Computed values

Task: estimate the r²SCAN+rVV10 result for C40 chromium disilicide.
Answer: unit-cell parameter a 4.359 angstrom and lattice constant c 6.306 angstrom
Measurements on CrSi2 (P6222) find a = 4.428, c = 6.369 Å (hexagonal C40).

Q: What does HSE06 give for Ca2TaN3 [C2/c]?
A: The unit-cell parameter a is 10.32 angstrom, the unit-cell parameter b is 6.738 angstrom, the lattice constant c is 5.909 angstrom, the ρ_calc is 5.484 g/cm^3, the mean nearest-neighbour (NN) spacing is 2.101 angstrom and the β angle of the conventional unit cell is 116.6 deg.